Computed values

Calculations on Cu2ZnAs2 [P42/nmc] with r2SCAN+rVV10 yield a volume of the unit cell (40 atoms) of 705.6 Å³ and a volume per atom of 17.64 Å³.

With SG4, we obtain for MgZnBe2Se4 [I-4] a unit cell volume of 322.1 Å³ and a number of atoms in the cell of 16.

With vdW-DF3-opt2, we obtain for Ba3SrMg2P4 [Cm] a unit-cell volume of 583.0 Å³ and a number of formula units Z of 2.

Calculations on rhombohedral ZnIn2S4 [R3m] with r2SCAN+rVV10 yield a cell volume V (hexagonal axes) of 476.9 Å³ and a number of formula units Z of 3.

Calculations on rocksalt LaSe [Fm-3m] with PET-OMAD-S (machine-learned potential) yield a volume of the conventional unit cell of 218.2 Å³ and a number of atoms in the cell of 8.

Calculations on Sr2PtAgN [P4/mmm] with r2SCAN yield a cell volume V of 113.0 Å³, a number of atoms in the cell of 5 and a volume per atom of 22.61 Å³.

With r2SCAN, we obtain for B2 RuAl a unit cell volume (Z = 1) of 26.52 Å³.

With PBEsol, we obtain for MoAg [Cmmm] a cell volume V of 62.80 Å³ and a number of atoms in the cell of 4.